First-principles data

Within DFT (PBEsol), orthorhombic PdSrH4 in Immm is found to have a unit cell volume (12 atoms) of 142.0 Å³.